Crystal & Space group & Case & Theory & Remark & Result & lab value \\
\hline
Bi$_{2}$YSbO$_{8}$ & Cmmm & - & HSE06 & - & theoretical band gap with SOC 0.00 eV & - \\
ScCuAs2 & P4/nmm & - & r²SCAN & - & nearest-neighbour bond length d(Cu–As) 2.48 Å; first-neighbor distance r(As–As) 2.66 Å; nearest-neighbour bond length d(Sc–As) 2.82 Å & - \\
MnCrWTi & F-43m & - & r²SCAN & - & unscreened plasma energy of the conduction electrons 5.02 eV; first (lowest) plasmon energy 10.90 eV; solar energy absorption of an opaque layer 41 %; daylight transmittance of a 10 nm film 11 %; absorptive part ε$_{2}$ of the interband dielectric function averaged from 800 to 2500 nm 27 & - \\
ZnTe (zinc telluride) & F-43m & complex formed by a P-for-Te substitution and a vacant Te site & HSE06 & P_Te–v_Te can rearrange into a lower defect & net spin moment at charge +1 0 μB & - \\
AgF3 & Pnma & - & r²SCAN & - & D(E) averaged from about 0.4 eV below to about 0.4 eV above E$_{F}$ 0.273 states/eV per atom & - \\
Ga$_{2}$MgTe$_{4}$ & I-42m & at a temperature of 300 K & r2SCAN+rVV10 & - & percentage ratio of third-order to harmonic forces under classical thermal sampling 20; Γ$_{4ph}$ as a percentage of Γ$_{total}$ for heat-carrying phonons 10; percentage of lattice thermal conductivity from wave-like tunnelling 1 & - \\
CrKRb$_{2}$I$_{6}$ & R-3 & - & r2SCAN+U+rVV10 & - & Bader partial charge averaged over Rb sites 0.85 e; Bader partial charge averaged over K sites 0.81 e; Bader partial charge averaged over Cr sites 1.29 e; Bader partial charge averaged over I sites -0.63 e & - \\
Ca6La2Mn7CrO24 & P-1 & - & HSE06 & - & theoretical bandgap E$_{g}$ for a single spin orientation 2.86 eV & - \\
CuCaSiGe$_{2}$ & I4mm & - & PET-OMat-S (machine-learned potential) & - & bulk modulus B$_{0}$ 71 GPa & - \\
1T-tin(IV) sulfide & - & Ga-for-Sn substitution, in the growth environment that most promotes this defect & r2SCAN+rVV10 with HSE06 band edges & - & defect formation energy ΔH$_{D}$,q (q = +1, E$_{F}$ = E$_{V}$) 1.08 eV; defect formation energy ΔH$_{D}$,q (q = 0, E$_{F}$ = E$_{V}$) 1.42 eV; defect formation energy ΔH$_{D}$,q (q = -1, E$_{F}$ = E$_{V}$) 2.21 eV & - \\
Ta2WGe3Si3 & C2 & Hf substituting for Ta, 1 in 6 & r²SCAN & - & D(E) averaged from about 0.4 eV below to about 0.4 eV above E$_{F}$ 0.275 states/eV per atom & - \\
GeO$_{2}$ (germanium oxide) & Ima2 & - & r²SCAN & - & enthalpy of formation -1.72 eV atom⁻¹ & GeO2 (phase not stated): formation enthalpy -538 kJ/mol, or -1.86 eV/atom (298 K) \\